Simulation summary

1. rhombohedral InScSb₂Se₆ [No. 160]: BEEF-vdW unit cell volume (hexagonal axes, 30 atoms) 859.8 Å³
2. orthorhombic digallium pentatelluride [No. 36]: rev-vdW-DF2 unit cell volume 897.5 Å³, number of formula units Z 4
3. tetragonal SnNi₂Co [No. 123]: DFT (PBEsol) unit cell volume 49.64 Å³, number of formula units Z 1, volume per atom 12.41 Å³
4. orthorhombic AgMo₃ [No. 65]: r2SCAN meta-GGA unit cell volume 128.0 Å³, number of formula units Z 2
5. SrCaInTaO6 [Pc]: r2SCAN meta-GGA unit cell volume (20 atoms) 259.4 Å³, volume per atom 12.97 Å³
6. monoclinic Co₂Ge₃ [No. 15]: r2SCAN meta-GGA unit cell volume (Z = 4) 293.0 Å³
7. trigonal VTaCN [No. 157]: DFT (PBEsol) unit cell volume (Z = 3) 118.5 Å³, volume per atom 9.872 Å³
8. NiMo2O7 [P-1]: HSE06 hybrid DFT unit cell volume 473.6 Å³, number of formula units Z 4